Computed values

We ran LDA on tetragonal RbCs3Se2 (P-4m2, No. 115) and found that its bulk modulus is 18 GPa. When Ni(i) diffusion in ZrO2 (monoclinic, q = 0) is calculated with HSE06 (remark: this method missed its lab check), the migration barrier (within the (1 0 0) plane) is 1.65 eV. We ran HSE06 on a neutral selenium interstitial (Se(i)) in tetragonal Cu3Sr2Se2O2 (I4/mmm, No. 139) (cell size N_atoms = 36) (remark: doubtful: a missing or small moment may come from starting with too little spin, or none) and found that its density of states within about 0.4 eV of the Fermi level is 0.225 states/eV per atom. We ran r2SCAN on Sc5CoIr4 (P4/mmm) and found that its interband ε2 (0.5 eV) is 55, its interband ε2 (0.75 eV) is 55, its interband ε2 (1 eV) is 60, its interband ε2 (1.25 eV) is 39, its interband ε2 (1.5 eV) is 30 and its interband ε2 (2 eV) is 13. When a substitutional lanthanum impurity at the calcium site (LaCa) in orthorhombic Al2CaSr5O8F2 (Fmm2, No. 42) (in the growth limit that most favours this defect) is calculated with r2SCAN with HSE06 band edges (remark: further charges may be stable), the formation energy with Fermi level in mid gap is -0.39 eV. We ran r2SCAN on tetragonal Au3CuCa (I4mm, No. 107) and found that its absorption of a small sphere in water (400 to 700 nm) is 27 μm²/μm³ and its absorption of a small sphere in water (700 to 1350 nm) is 5.6 μm²/μm³. We ran MACE-MPA-0 (machine-learned potential) on orthorhombic PtPd3CoNi5 (Pmm2, No. 25) (remark: without LO-TO splitting) and found that its highest zone-center phonon frequency is 232 cm-1. When a (301)-oriented tetragonal Ca8Sb5Te surface (I-4, No. 82) (outermost layer CaSb2, subsurface 2 Ca and, on the other side, outermost layer Ca, subsurface Sb) is calculated with r2SCAN+rVV10, the mean surface energy is 0.77 J/m² and the mean tensile surface stress averaged over directions is 0.5 N/m. We ran r2SCAN+U shifted to the HSE06 gap on monoclinic VKOF3 (C2/m, No. 12) and found that its refractive index at 589 nm (along b) is 1.49, its refractive index at 589 nm (at 5° from c) is 1.51 and its refractive index at 589 nm (nearly perpendicular to the bc plane) is 1.75. When the 197Au nuclear gamma resonance (NGR) spectrum of cubic ZnAuCuNi (F-43m, No. 216) is calculated with r2SCAN, the quadrupole splitting (Au) is 0.00 mm/s. When monoclinic CaH2P4O12 (P2_1/c, No. 14) is calculated with r2SCAN, the highest phonon frequency is 2892 cm-1, the highest longitudinal phonon frequency at gamma is 2892 cm-1, the mean phonon frequency is 639 cm-1, the Debye temperature of the mean phonon frequency is 1225 K, the widest phonon gap is 1418 cm-1 and the zero point energy is 118.8 meV/atom. When orthorhombic GaK2I3 (Immm, No. 71) is calculated with r2SCAN+rVV10, the band centre from the valence band top (filled shells, I 5p) is -1.59 eV. When Cu2InGaS4 (I-42m) (at 300 K) is calculated with r2SCAN, the lattice thermal conductivity is 8.3 W/(m K), the isotopically pure lattice thermal conductivity is 8.4 W/(m K), the lattice thermal conductivity in 100 nm grains is 3.4 W/(m K), the lattice thermal diffusivity is 4.4 mm²/s, the isochoric heat capacity is 1.90 MJ/(m³ K) and the heat capacity weighted anharmonic linewidth percent of frequency is 2.2. We ran PET-MAD-S 1.6 (machine-learned potential) on Rb6H4ClF (C2/m) and found that its formation energy is -1.00 eV/atom. When cubic Ni10Co13B6 (Fm-3m, No. 225) is calculated with PBEsol, the bulk modulus is 251 GPa. We ran r2SCAN+rVV10 on a (20-1)-oriented monoclinic GaInAg2Te2Se2 surface (C2, No. 5) and found that its surface energy is 0.42 J/m2. When trigonal CoFe2 (P-3m1, No. 164) ((0001) biaxial strain, ε = +3%) is calculated with WC, the net magnetic moment is 2.32 μB/atom. When OsSb2O6 (C2/c) is calculated with r2SCAN, the largest atomic moment is 1.02 μB and the magnetisation is 0.00 T. We ran r2SCAN on tetragonal Pd2YP2 (I4/mmm, No. 139) and found that its states at the Fermi level per eV per atom of its element (Y 4d) is 0.30, its states at the Fermi level per eV per atom of its element (Pd 4d) is 0.18 and its states at the Fermi level per eV per atom of its element (P 3p) is 0.20. When Li2Cu2PuS4 (C2/m) is calculated with r2SCAN shifted to the HSE06 gap, the refractive index at long wavelengths is 2.93, the electronic permittivity is 8.57, the refractive index at 589 nm is 2.33, the birefringence at long wavelengths is 0.828, the birefringence at 589 nm is 0.356 and the onset of direct absorption at 1 per μm is 1.15 eV. We ran r2SCAN+rVV10 on monoclinic LiK4Rb3Cl8 (C2/m, No. 12) and found that its mean Bader basin volume (Rb) is 27.4 Å³, its mean Bader basin volume (K) is 21.7 Å³, its mean Bader basin volume (Li) is 5.0 Å³ and its mean Bader basin volume (Cl) is 39.4 Å³. When Be2SeS (P-4m2) is calculated with r2SCAN, the density is 3.40 g/cm³, the energy above competing phases is 16 meV/atom and the cohesive energy is 4.33 eV/atom. When triclinic Cu3Pt5 (P1, No. 1) is calculated with r2SCAN, the states at the Fermi level is 0.88 per eV per atom. We ran r2SCAN+rVV10 on amorphous Ta60La24Al16 oxide (remark: a learned potential made the glass; this method failed its lab check; its conductivities tend to be low) and found that its Allen-Feldman thermal conductivity at 300 K is 0.700 W/(m K) and its thermal diffusivity at 300 K is 0.311 mm²/s. We ran r2SCAN on orthorhombic BiYO3 (Pnma, No. 62) (at a temperature of 600 K) and found that its lattice thermal conductivity (a) is 2.4 W/(m K), its lattice thermal conductivity (b) is 2.4 W/(m K) and its lattice thermal conductivity (c) is 2.7 W/(m K). We ran r2SCAN on tetragonal ZrLuSb (I4/mmm, No. 139) and found that its permittivity at 633 nm (ε1) is 5.0 and its permittivity at 633 nm (ε2) is 12. When CaAlSiN3 (P21) is calculated with r2SCAN, the quadrupole coupling size (Al) is 3.49 MHz, the highest NQR line (Al) is 0.928 MHz, the field gradient Vzz (Si) is -1.87 ×10²¹ V/m² and the field gradient's asymmetry (Si) is 0.38. We ran r2SCAN+rVV10 on orthorhombic N2O (Pnma, No. 62) and found that its nearest neighbours (N–N) is 1.13 Å and its nearest neighbours (N–O) is 1.18 Å. When monoclinic MgInLaTeSe2 (Pm, No. 6) is calculated with PET-OMAD-S (machine-learned potential), the shear modulus (Hill average) is 10.92 GPa, the Young's modulus (Hill average) is 27.16 GPa, the Poisson's ratio (Hill average) is 0.243, the longitudinal speed of sound in a polycrystal is 2.557 km/s, the transverse speed of sound in a polycrystal is 1.489 km/s and the elastic Debye temperature is 155.5 K. We ran PBEsol+SOC on CaMgAu5 (I-4m2) and found that its plasma energy (a) is 4.8 eV and its plasma energy (c) is 4.2 eV. When tetragonal In4PAs2Sb (I-42m, No. 121) is calculated with MS-B86bl (remark: doubtful: it includes the strain energy of another functional's geometry), the formation energy is -0.18 eV/atom. We ran optB86b-vdW on Mg3Bi4 (R-3m) and found that its density is 6.39 g/cm³ and its states at Fermi level is 0.18 per eV per atom.